Task: estimate the DD-r²SCANH with spin-orbit coupling result for tetragonal ordered GaSb<sub>0.75</sub>As<sub>0.25</sub> [I-42m].
Answer: calculated band gap 0.62 eV
As measured, GaSb0.75As0.25 (alloy, F-43m) has a band gap of 0.68 eV (polycrystal, 300 K, optical).

Q: What does r2SCAN meta-GGA give for monoclinic Yb<sub>2</sub>Te<sub>4</sub>O<sub>11</sub> [C2/c]?
A: The energy above the convex hull is 0.0 meV atom⁻¹, the atomisation energy per atom is 4.46 eV per atom, the mass density is 7.09 g cm⁻³ and the formation energy E<sub>f</sub> calculated with spin–orbit coupling (SOC) is -1.847 eV per atom.